PBE run on cubic perovskite CsPbBr₃ finished: unit cell volume (Z = 1) = 214.5 Å³
PBEsol run on SnSeO₄ in Pnma, no. 62 finished: volume of the conventional unit cell (24 atoms) = 371.6 Å³
r²SCAN run on InAlGa2As2Sb2 in Pm finished: volume of the unit cell = 217.7 Å³, number of formula units Z = 1
r²SCAN run on RbC₆ in P6₃/mmc, no. 194 finished: unit-cell volume (Z = 2) = 180.5 Å³
r²SCAN run on Ca₂₆AuS₂₇ in I4/mmm, no. 139 finished: unit cell volume (Z = 2) = 2482 Å³, volume per atom = 22.98 Å³
SOGGA run on LaYAgZn in F4̄3m, no. 216 finished: cell volume V (16 atoms) = 385.7 Å³
r²SCAN run on LaAuZn₂Ga in F222, no. 22 finished: conventional cell volume (Z = 4) = 402.9 Å³
r²SCAN run on Hf₃ZrO₈ in Pnnn, no. 48 finished: unit cell volume = 267.4 Å³, number of formula units Z = 2, volume per atom = 11.14 Å³